With DFT (LDA), we obtain for monoclinic Ir₂Rh₂Cu [Cm] a cell volume (10 atoms) of 131.3 Å³ and a volume per atom of 13.13 Å³. With DFT (r2SCAN), we obtain for cubic IrCo₂Ga [F4̄3m] a cell volume (Z = 4) of 200.7 Å³. With PET-MAD-S 1.6 (machine-learned potential), we obtain for monoclinic ordered LiScSe₁.₅Te₀.₅ [C2] a cell volume of 450.8 Å³ and a number of atoms in the cell of 16. Calculations on cubic As₃BN₄ [P4̄3m] with DFT (r2SCAN) yield a cell volume (8 atoms) of 94.73 Å³. With DFT (r2SCAN), we obtain for rhombohedral Ta₂Cr₃Ru [R3̄m] a cell volume (hexagonal axes) of 252.5 Å³ and a number of atoms in the cell of 18. Calculations on wurtzite InAs [P6₃mc] with PBE+D3(BJ) yield a cell volume of 113.6 Å³, a number of atoms in the cell of 4 and a volume per atom of 28.41 Å³. Calculations on cubic KNaSe [F4̄3m] with r²SCAN+D3(BJ) yield a cell volume of 377.9 Å³ and a number of atoms in the cell of 12. With r²SCAN+rVV10, we obtain for monoclinic Cs₂ThI₄Br₂ [C2/m] a cell volume of 790.7 Å³ and a number of formula units Z of 2. Calculations on monoclinic ordered Al₀.₅Ga₀.₅As [Cm] with MACE-MPA-0+D3(BJ) (machine-learned potential) yield a cell volume of 182.6 Å³ and a number of atoms in the cell of 8. With DFT (r2SCAN), we obtain for orthorhombic LaSb₃Te₇Se₂ [C222₁] a cell volume of 1874 Å³ and a number of formula units Z of 4. Calculations on tetragonal Co₃AgAl₃ [I4mm] with PET-OMat-S (machine-learned potential) yield a cell volume of 191.2 Å³ and a number of formula units Z of 2. Calculations on rhombohedral In₆AlSb₇ [R3] with HISS yield a cell volume (hexagonal axes, Z = 3) of 1408 Å³ and a volume per atom of 33.52 Å³. With rSCAN, we obtain for orthorhombic TaIr [Cmcm] a cell volume of 131.6 Å³ and a number of formula units Z of 4. Calculations on ThAu2Al2 [P4/nmm] with DFT (r2SCAN) yield a cell volume of 201.2 Å³ and a number of formula units Z of 2. With DFT (r2SCAN), we obtain for tetragonal Pt₂Ge [I4/mmm] a cell volume (Z = 2) of 99.72 Å³ and a volume per atom of 16.62 Å³. With PET-OMat-S (machine-learned potential), we obtain for orthorhombic Zr₂CSi [Pmc2₁] a cell volume of 118.2 Å³, a number of formula units Z of 2 and a volume per atom of 14.78 Å³.